DFT results

Task: estimate the r2SCAN+rVV10 result for ZnCd<sub>2</sub> (Fm-3m, cubic).
Answer: conventional cell volume (12 atoms) 251.7 Å³